With r2SCAN, we obtain for FeGa<sub>2</sub>Te<sub>4</sub> in P-42m, no. 111 (remark: not the ground state) a mean atomic volume of 30.7 Å³/atom.